Simulation summary

Q: What does r2SCAN meta-GGA give for NbGa₂Al (I4/mmm)?
A: The mean Bader basin volume (Nb) is 17.9 Å³, the mean Bader basin volume (Ga) is 16.4 Å³ and the mean Bader basin volume (Al) is 11.5 Å³.

Task: estimate the r2SCAN meta-GGA result for Sr₂Ir₂Si (C2/c).
Answer: mean Bader basin volume (Sr) 18.8 Å³, mean Bader basin volume (Ir) 28.9 Å³ and mean Bader basin volume (Si) 16.1 Å³

Task: estimate the r2SCAN+U+rVV10 result for K₄CrBr₆ (C2/c).
Answer: mean Bader basin volume (K) 21.7 Å³, mean Bader basin volume (Cr) 12.7 Å³ and mean Bader basin volume (Br) 40.3 Å³

Q: What does r2SCAN+rVV10 give for Y3BSe6 (Cmc21)?
A: The mean Bader basin volume (Y) is 15.4 Å³, the mean Bader basin volume (B) is 7.2 Å³ and the mean Bader basin volume (Se) is 31.7 Å³.